First-principles data

NaCdF₃ (R3c); LAK; optical transition energy (median): 12.67 eV
BaNiIn4 (Pmma); DFT (r2SCAN); ε″ (interband, 3 eV): 14; ε″ (interband, 5 eV): 4.9
Co₂NiCu₃ (P3m1); hybrid DFT (HSE06); DOS near EF (about ±0.4 eV): 0.359 states/eV per atom; spin polarization near the Fermi level: -37.86 %; largest local magnetic moment (spin contribution): 2.169 Bohr magnetons
Ba₃SrAg₄Se₆ (Cm), -0.5% biaxial strain in the (100) plane; DFT (PBEsol); lowest optical phonon frequency at Γ (imaginary shown as negative): 38.80 cm^-1
LaO(NO3) (Pcca); r2SCAN+rVV10 shifted to the HSE06 gap; direct optical absorption onset E_onset at 1 μm⁻¹: 4.72 eV; calculated absorption onset energy minus bandgap: 0.11 eV; direct optical absorption onset E_onset at 10 μm⁻¹: 5.16 eV; direct absorption coefficient at 589 nm: 0.00 per μm; maximum theoretical PV efficiency for a 0.5-micrometer-thick absorber (direct absorption only): 0.0 %
La₂Ni₅Si₄ (Fmmm); hybrid DFT (HSE06); calculated band gap Eg: 0.00 eV
Ag₂TiF₈ (P3̄m1); DFT (r2SCAN); electron effective mass: 1.10 m_0
Rb3At2Br (Immm); r2SCAN+rVV10; effective hole mass parallel to a: 0.83 m_0; b-axis hole mass mh,b: 3.4 m_0; hole effective mass along [001]: 3.9 m_0